laitakarite (Bi$_4$Se$_3$) (R$\bar{3}$m), hole-type charge carriers by r2SCAN with spin–orbit coupling (remark: The undoped crystal's own electrons and holes change the coefficient by 10 μV/K or more up to 10²⁰ per cm³ at 300 K, up to 10²⁰ at 600 K and up to 10²¹ at 900 K, and the second set's often at heavier doping and lower temperature too. Those values, of which some even have their sign reversed, hang on the overlap, and on giving electrons and holes the same relaxation time. r2SCAN can close a real gap. HSE06 gives these bands no gap) -> maximum power factor divided by relaxation time at 600 K 6.4 ×10¹⁰ W/(m K² s), maximum power factor divided by relaxation time at 900 K 6.2 ×10¹⁰ W/(m K² s)
ZnInAlSe4 (I-4), electrons by HSE06 with spin–orbit coupling -> maximum PF/τ at 300 K with a Seebeck coefficient of at least 100 μV/K in magnitude 1.8 ×10¹⁰ W/(m K² s), maximum PF/τ at 600 K with a Seebeck coefficient of at least 100 μV/K in magnitude 5.0 ×10¹⁰ W/(m K² s), maximum PF/τ at 900 K with a Seebeck coefficient of at least 100 μV/K in magnitude 11 ×10¹⁰ W/(m K² s)
Zn$_2$Ge$_3$O$_8$ (C2/m), hole-type charge carriers by HSE06 with spin–orbit coupling -> maximum power factor divided by relaxation time at 300 K 12 ×10¹⁰ W/(m K² s), maximum power factor divided by relaxation time at 600 K 23 ×10¹⁰ W/(m K² s), maximum power factor divided by relaxation time at 900 K 30 ×10¹⁰ W/(m K² s)
rubidium scandium chromium oxide (RbScCr$_2$O$_8$) (C2/m), electron carriers by r2SCAN with spin–orbit coupling -> maximum power factor divided by relaxation time at 300 K 6.5 ×10¹⁰ W/(m K² s), maximum power factor divided by relaxation time at 600 K 17 ×10¹⁰ W/(m K² s), maximum power factor divided by relaxation time at 900 K 22 ×10¹⁰ W/(m K² s)
barium phosphide (BaP$_3$) (C2/m), electron carriers by r2SCAN with spin–orbit coupling (remark: The undoped crystal's own electrons and holes change the coefficient by 10 μV/K or more up to 10¹⁹ per cm³ at 900 K, and the second set's often at heavier doping and lower temperature too. Those values hang on the gap, and on giving electrons and holes the same relaxation time. r2SCAN usually makes a gap too narrow. HSE06 gives these bands a gap of 1.16 eV) -> maximum power factor divided by relaxation time at 300 K 5.1 ×10¹⁰ W/(m K² s), maximum power factor divided by relaxation time at 600 K 12 ×10¹⁰ W/(m K² s), maximum power factor divided by relaxation time at 900 K 21 ×10¹⁰ W/(m K² s)
Ni2In-type SrF2 (P63/mmc), electrons by r2SCAN with spin–orbit coupling -> maximum power factor divided by relaxation time at 300 K 3.2 ×10¹⁰ W/(m K² s), maximum power factor divided by relaxation time at 600 K 9.0 ×10¹⁰ W/(m K² s), maximum power factor divided by relaxation time at 900 K 19 ×10¹⁰ W/(m K² s)
cadmium sulphate (Cmcm), electron carriers by r2SCAN with spin–orbit coupling -> maximum power factor divided by relaxation time at 300 K 2.8 ×10¹⁰ W/(m K² s), maximum power factor divided by relaxation time at 600 K 7.7 ×10¹⁰ W/(m K² s), maximum power factor divided by relaxation time at 900 K 14 ×10¹⁰ W/(m K² s)
BYNO (I4/m), hole-type charge carriers by r2SCAN with spin–orbit coupling -> maximum power factor divided by relaxation time at 300 K 35 ×10¹⁰ W/(m K² s), maximum power factor divided by relaxation time at 600 K 57 ×10¹⁰ W/(m K² s), maximum power factor divided by relaxation time at 900 K 67 ×10¹⁰ W/(m K² s)
calcium scandium gallium sulfide (Ca$_2$ScGaS$_5$) (Cmc2$_1$), electron carriers by HSE06 with spin–orbit coupling -> maximum power factor divided by relaxation time at 300 K 4.4 ×10¹⁰ W/(m K² s), maximum power factor divided by relaxation time at 600 K 12 ×10¹⁰ W/(m K² s), maximum power factor divided by relaxation time at 900 K 18 ×10¹⁰ W/(m K² s)
barium strontium sulfide (BaSrS$_2$) (R$\bar{3}$m), hole-type charge carriers by HSE06 with spin–orbit coupling -> maximum power factor divided by relaxation time at 300 K 14 ×10¹⁰ W/(m K² s), maximum power factor divided by relaxation time at 600 K 50 ×10¹⁰ W/(m K² s), maximum power factor divided by relaxation time at 900 K 82 ×10¹⁰ W/(m K² s)
Al$_2$SnO(BO$_3$)$_2$ (R32), hole-type charge carriers by HSE06 with spin–orbit coupling (remark: The holes are so heavy that they may hop rather than move in bands, which the calculation assumes) -> maximum power factor divided by relaxation time at 300 K 13 ×10¹⁰ W/(m K² s), maximum power factor divided by relaxation time at 600 K 12 ×10¹⁰ W/(m K² s), maximum power factor divided by relaxation time at 900 K 11 ×10¹⁰ W/(m K² s)
H5As3O10 (P-1), holes by HSE06 with spin–orbit coupling (remark: The holes are so heavy that they may hop rather than move in bands, which the calculation assumes) -> maximum power factor divided by relaxation time at 300 K 8.3 ×10¹⁰ W/(m K² s), maximum power factor divided by relaxation time at 600 K 12 ×10¹⁰ W/(m K² s), maximum power factor divided by relaxation time at 900 K 13 ×10¹⁰ W/(m K² s)
FeAsP (P2$_1$/c), hole-type charge carriers by r2SCAN with spin–orbit coupling (remark: The undoped crystal's own electrons and holes change the coefficient by 10 μV/K or more up to 10¹⁹ per cm³ at 600 K and up to 10²⁰ at 900 K, and the second set's often at heavier doping and lower temperature too. Those values, of which some even have their sign reversed, hang on the gap, and on giving electrons and holes the same relaxation time. r2SCAN usually makes a gap too narrow) -> maximum power factor divided by relaxation time at 300 K 24 ×10¹⁰ W/(m K² s), maximum power factor divided by relaxation time at 600 K 41 ×10¹⁰ W/(m K² s), maximum power factor divided by relaxation time at 900 K 46 ×10¹⁰ W/(m K² s)
barium silver hafnium selenide (Ba$_2$Ag$_2$HfSe$_5$) (C2/m), electron carriers by HSE06 with spin–orbit coupling -> maximum power factor divided by relaxation time at 300 K 5.6 ×10¹⁰ W/(m K² s), maximum power factor divided by relaxation time at 600 K 14 ×10¹⁰ W/(m K² s), maximum power factor divided by relaxation time at 900 K 22 ×10¹⁰ W/(m K² s)
strontium tin sulfide (Sr$_4$SnS$_5$) (I4), electron carriers by r2SCAN with spin–orbit coupling -> maximum PF/τ at 300 K with a Seebeck coefficient of at least 100 μV/K in magnitude 11 ×10¹⁰ W/(m K² s)
ZnSiAsP (I212121), holes by r2SCAN with spin–orbit coupling -> maximum PF/τ at 300 K with a Seebeck coefficient of at least 100 μV/K in magnitude 11 ×10¹⁰ W/(m K² s)